Computed values

FePt2Zn in P4/mmm, #123 | HSE | lowest optical phonon at the zone centre (negative if imaginary): 74.46 cm⁻¹
Ag2FrRbTe2 in P-3m1, #164, at 3 GPa | r²SCAN | lowest optical phonon at the zone centre (negative if imaginary): 45.86 cm⁻¹
Ga4Al3As3Sb4 in R3m | SOGGA11 | lowest optical phonon at the zone centre (negative if imaginary): -60.93 cm⁻¹
CuLu3O6 in P-1, #2, +2% uniaxial strain along [100] | GGA-PBEsol | lowest optical phonon at the zone centre (negative if imaginary): 69.47 cm⁻¹
Ge2Ru in C2/m, #12, -1% uniaxial strain along [100] | GGA-PBEsol | lowest optical phonon at the zone centre (negative if imaginary): 120.6 cm⁻¹
Al2Ga2P3Sb in R3m, #160 | MACE-MPA-0 (machine-learned potential) | lowest optical phonon at the zone centre (negative if imaginary): 50.72 cm⁻¹
antiperovskite Sc3InN in Pm-3m, -3.6% uniaxial strain along [110] | GGA-PBEsol | lowest optical phonon at the zone centre (negative if imaginary): 149.2 cm⁻¹
CdMg2Se5Zn2 in R3m, #160, +0.5% biaxial strain in the (0001) plane | r²SCAN | lowest optical phonon at the zone centre (negative if imaginary): 31.85 cm⁻¹ | mean electronic relative permittivity: 5.498 | long-wavelength refractive index (mean over directions): 2.345
BaHfO8V2 in P-3m1, #164 | BEEF-vdW | lowest optical phonon at the zone centre (negative if imaginary): 19.06 cm⁻¹
IrLaRh in Imma, #74 | GGA-PBEsol | lowest optical phonon at the zone centre (negative if imaginary): 50.48 cm⁻¹ | electron-phonon coupling constant λ: 0.287 | electrons' mean free path at 300 K: 6.431 nm
RbYS2 in P63/mmc | r²SCAN | lowest optical phonon at the zone centre (negative if imaginary): 47.76 cm⁻¹ | mean lattice thermal conductivity at 300 K: 4.268 W/(m K) | lattice thermal conductivity across the c axis at 300 K: 5.037 W/(m K) | lattice thermal conductivity along the c axis at 300 K: 2.731 W/(m K) | mean lattice thermal conductivity at 300 K with a single isotope of each element: 4.310 W/(m K)
AlAsO4 in C222_1, #20 | GGA-PBEsol | lowest optical phonon at the zone centre (negative if imaginary): 52.00 cm⁻¹ | mean electronic relative permittivity: 2.542 | long-wavelength refractive index (mean over directions): 1.595 [observed: AlAsO4 (trigonal, P3121): refractive index 1.596 (at 589.6 nm)]
CuPtTi4 in P4/mmm, #123 | HSE | lowest optical phonon at the zone centre (negative if imaginary): 101.5 cm⁻¹
Ba2In3Mg in Cm, #8 | SevenNet-l3i5 (machine-learned potential) | lowest optical phonon at the zone centre (negative if imaginary): 45.74 cm⁻¹
CdGe2SeTe2 in P3m1, #156 | DFT-LDA | lowest optical phonon at the zone centre (negative if imaginary): 48.77 cm⁻¹
Cu3V2O8 in P-1 | HSE | lowest optical phonon at the zone centre (negative if imaginary): 83.33 cm⁻¹